Calculated properties

r2SCAN+rVV10 gives K₂NpSbSe₄ (space group P2/m, No. 10) a valence band edge splitting ΔEv between spin channels of 1.25 eV and an energy separation between the spin-up and spin-down conduction band minima of 0.02 eV. r2SCAN+U predicts that Fe2VO3(PO4) (space group Cm) has a valence band edge splitting ΔEv between spin channels of 1.16 eV and an energy separation between the spin-up and spin-down conduction band minima of 0.21 eV. r2SCAN+U gives AcScPuO₆ (space group P3̄1c, No. 163) a valence band edge splitting ΔEv between spin channels of 0.76 eV and an energy separation between the spin-up and spin-down conduction band minima of 0.71 eV. r2SCAN+U predicts that V₂O₃F (space group Amm2, No. 38) has a valence band edge splitting ΔEv between spin channels of 1.86 eV and an energy separation between the spin-up and spin-down conduction band minima of 1.14 eV. r2SCAN+U gives Rb3Li2PuF9 (space group P-3m1) a valence band edge splitting ΔEv between spin channels of 0.47 eV and an energy separation between the spin-up and spin-down conduction band minima of 1.00 eV. r²SCAN gives KCeNiS3 (space group Cmcm) a valence band edge splitting ΔEv between spin channels of 0.42 eV and an energy separation between the spin-up and spin-down conduction band minima of 0.41 eV. r2SCAN+U gives Er₂CuGe₄O₁₂ (space group P1̄, No. 2) a valence band edge splitting ΔEv between spin channels of 0.16 eV and an energy separation between the spin-up and spin-down conduction band minima of 1.11 eV. r2SCAN+U gives FeAmO3 (space group Pnma) a valence band edge splitting ΔEv between spin channels of 1.51 eV and an energy separation between the spin-up and spin-down conduction band minima of 0.92 eV.